Formula  Symmetry  Functional  Result
Sc2PdGa2  Amm2  MACE-MPA-0 (machine-learned potential)  cell volume (Z = 2) 181.3 Å³
Ag3In3Sb2  Pmm2  PBE  cell volume 211.7 Å³; number of atoms in the cell 8; volume per atom 26.46 Å³
AuC2Nb4Si  P-6m2  PBEsol  cell volume 113.4 Å³; number of formula units Z 1
HfPd2Sb6Ta3  Fmm2  r2SCAN+SOC  cell volume (Z = 4) 996.8 Å³
Ge3Mg2  C2/m  r2SCAN  cell volume (Z = 2) 191.8 Å³
CoLiSiZr  P42/mmc  PBEsol  cell volume (Z = 2) 105.9 Å³
AlBMnO6Sn  R3  PBEsol  cell volume (hexagonal axes) 309.3 Å³; number of formula units Z 3
Ta5Co  C2/m  PBEsol  cell volume 196.7 Å³; number of formula units Z 2